| Compound | Symmetry | Theory | Remark | Result |
|---|---|---|---|---|
| Mn1 Te2 Ti1 | Pmna, #53 | r²SCAN+rVV10 | - | total magnetic moment 0.00 μB per formula unit |
| Co5 Rh1 | P-62m, #189 | r2SCAN | another spin order may be lower | total magnetic moment 9.88 μB/formula unit |
| Na1 O6 Si2 V1 | C2/c, #15 | BEEF-vdW | in its own antiferromagnetic order | net magnetic moment 0.00 μB per formula unit |
| Pd40 Sc7 Sn8 V1 | I4/mmm, #139 | r2SCAN | - | net magnetic moment per f.u. 0.00 Bohr magnetons |
| Na1 Rh1 Si1 | Pnma, #62 | r2SCAN | - | magnetic moment per formula unit 0.00 μB |
| Cd1 Co2 Nd1 | Pmma, #51 | PBEsol | another spin order may be lower | net moment per formula unit 5.56 μB |
| Cl6 Pu1 Tl1 | R-3, #148 | r²SCAN+U | - | total magnetization 3.00 μB per formula unit |
| Ge3 Sc4 | I-43d, #220 | r2SCAN | - | net moment per formula unit 0.00 μB |
| MnFe | Pm-3m | LDA | other calculations of this phase find no net moment | net magnetic moment per f.u. 2.86 Bohr magnetons |
| CsCl-type LaIn | Pm-3m, #221 | r2SCAN | - | magnetic moment 0.00 μB/formula unit |
| Mg4 N9 Ta3 Ti2 | P-3m1, #164 | r2SCAN | - | total magnetic moment 0.00 μB/formula unit |
| Ir1 Zr3 | I-42m, #121 | r2SCAN | - | total spin moment 0.25 μB/formula unit |
| TiCrP8 | C2 | PBEsol | - | net magnetic moment 0.28 μB/formula unit |
| NbMoS3Se | Cm | TM | - | net magnetic moment 0.00 μB/formula unit |
| Br1 O2 Sb1 Sr1 | Cmcm, #63 | r2SCAN | - | total magnetic moment 0.00 μB/formula unit |
| Hf2 N1 Zr6 | P-3m1, #164 | r2SCAN | - | magnetic moment 0.00 μB/formula unit |
| Fe1 Sb1 Zr6 | P42/mnm, #136 | r2SCAN | - | total magnetization 0.00 μB per formula unit |
| Br1 Cl2 Cr1 Tl1 | P4/mmm, #123 | r²SCAN+U+rVV10 | - | magnetic moment per formula unit 4.0 μB |
| Bi2 Pt1 Rh2 Sb1 | P63/mmc, #194 | r²SCAN+rVV10 | - | magnetic moment 0.00 μB/formula unit |
| Ag2 Li1 Pt2 | R-3m, #166 | r2SCAN | - | net magnetic moment per f.u. 0.00 Bohr magnetons |
| Cd1 Li1 Na1 Se4 Si1 | Pc, #7 | r²SCAN+rVV10 | - | magnetic moment per formula unit 0.00 μB |
| C1 Re1 | Pm-3m, #221 | PBE | - | total spin moment per formula unit 0.00 μB |
| Cl5 F1 Mo1 Na2 | Cm, #8 | HSE06 | another spin order may be lower | net magnetic moment per f.u. 2.00 Bohr magnetons |
| Ce2 N3 Sr1 | P63/mmc, #194 | r2SCAN | the magnetic order is undecided | magnetic moment 0.00 μB per formula unit |
| La2 Na1 O6 Ta1 | P21/c, #14 | r2SCAN | - | net magnetic moment 0.00 μB per formula unit |
| Ba6 Ni2 O5 S3 | C2, #5 | PBEsol+U | another spin order may be lower | net magnetic moment per f.u. 4.0 Bohr magnetons |
| La3 O6 Sc1 | R3, #146 | r2SCAN | - | total spin moment 0.00 μB per formula unit |
| B6 C1 P6 Si1 | R3m, #160 | r²SCAN+rVV10 | - | total magnetic moment 0.00 μB/formula unit |
| Cu2 S1 Sn1 Te3 Zn1 | Cm, #8 | r²SCAN+rVV10 | - | total magnetic moment per formula unit 0.00 μB |
| Na3Tl2OsO6 | C2/m | r2SCAN | - | total magnetic moment per formula unit 1.00 μB |
| Co1 Rh1 | Cmmm, #65 | PW91 | another spin order may be lower | net magnetic moment 2.33 μB/formula unit |
| Cu2WSe4 | I-42m | PBE | - | total spin moment 0.00 μB per formula unit |